Crystal; Space group; Case; Theory; Magnetic moment [μB/atom]
PtAg2Ti; #123; -; LDA; 0.2
galenobismutite (Bi2PbS4); -; -; HSEsol; 0.0
Ba2Ge; #62; -; r2SCAN; 0.0
C18H8N5S2; #11; -; r²SCAN+rVV10; 0.0
Sr24Ba5; #160; -; r2SCAN; 0.0
TaInO; #51; -; r2SCAN; 0.0
InWO3; Pn-3; -; r2SCAN; 0.0
SnNiF6; #148; -3% strain along [0001], no Poisson relaxation; r2SCAN; 0.2